Calculations on a neutral Ta-site vacancy in monoclinic lanthanum tantalate with r2SCAN yield a change in total supercell magnetisation on introducing a vacancy of 1 μ_B.
With r2SCAN, we obtain for a neutral O-site vacancy in Ca$_3$Hf$_4$O$_{12}$Sr (Pmc2$_1$, #26) a change in total supercell magnetisation on introducing a vacancy of 0.00 μ_B.